When tetragonal LaIn3 in #139 is calculated with mBEEF, the volume of the conventional unit cell (Z = 2) is 219.7 Å³.
We ran HSE on tetragonal TaNb3Ni4 in #107 and found that its volume of the conventional unit cell is 228.1 Å³ and its number of formula units Z is 2.
When orthorhombic ordered ZrTaSi0.25Ge0.75 in #38 is calculated with GGA-PBEsol, the volume of the conventional unit cell is 434.1 Å³, the number of atoms in the cell is 24 and the volume per atom is 18.09 Å³.
We ran GGA-PBEsol on tetragonal VMoRu in #129 and found that its volume of the conventional unit cell is 83.65 Å³, its number of formula units Z is 2 and its volume per atom is 13.94 Å³.
When monoclinic NaPr2OsO6 in #14 is calculated with r²SCAN, the volume of the conventional unit cell is 264.0 Å³, the number of atoms in the cell is 20 and the volume per atom is 13.20 Å³.
We ran r²SCAN on orthorhombic Ca2CdAsP in #36 and found that its volume of the conventional unit cell is 493.8 Å³ and its number of formula units Z is 4.
When tetragonal TaWN in #129 is calculated with GGA-PBEsol, the volume of the conventional unit cell is 73.72 Å³, the number of atoms in the cell is 6 and the volume per atom is 12.29 Å³.
When NaCuZnTe2 in P3m1 is calculated with r²SCAN+rVV10, the volume of the conventional unit cell is 122.2 Å³ and the number of formula units Z is 1.
When Nd7ThB48 in Pm-3m is calculated with r²SCAN, the volume of the conventional unit cell (Z = 1) is 561.7 Å³.
We ran MACE-MPA-0 (machine-learned potential) on BaCaYSbO6 in F-43m and found that its volume of the conventional unit cell (40 atoms) is 598.6 Å³.
When rhombohedral MgSc2Pd4Sn in #166 is calculated with PET-MAD-S 1.6 (machine-learned potential), the volume of the conventional unit cell (hexagonal axes) is 411.9 Å³, the number of formula units Z is 3 and the volume per atom is 17.16 Å³.
We ran r²SCAN on hexagonal Zr5Al in #189 and found that its volume of the conventional unit cell (Z = 1) is 132.7 Å³.
We ran SevenNet-0 (machine-learned potential) on monoclinic CoNiAlSi2 in #6 and found that its volume of the conventional unit cell (Z = 4) is 254.0 Å³ and its volume per atom is 12.70 Å³.
When Nb3Bi in Pm-3n is calculated with rev-vdW-DF2, the volume of the conventional unit cell is 155.5 Å³ and the number of formula units Z is 2.
When tetragonal SrMg2Cu2 in #139 is calculated with HISS, the volume of the conventional unit cell (10 atoms) is 229.9 Å³.
When cubic Ni2GaAl in #225 is calculated with r²SCAN, the volume of the conventional unit cell is 188.8 Å³ and the number of formula units Z is 4.